First-principles data

Q: What does r2SCAN+rVV10 give for Cs2AgICl6 [#139]?
A: The volume per atom is 32.6 Å³ per atom.